Simulation summary

| formula | symmetry | functional | thermal pressure coefficient at 300 K from a machine-learning potential [MPa/K] |
|---|---|---|---|
| TiYbN2 | R-3m | PET-OMat | 5.52 |
| SnPtZr | F-43m | PET-OMAD | 3.23 |
| delafossite CoCuO2 | R-3m | PET-OMAD | 3.66 |
| Tl2PbSb | P4/nmm | PET-OMAD | 2.82 |
| LiTi3N4 | Cmmm | PET-OMAD | 5.21 |
| AlThGeSi | Cmcm | PET-OMat | 2.54 |
| NbLiTe2 | P6_3/mmc | PET-MAD | 2.24 |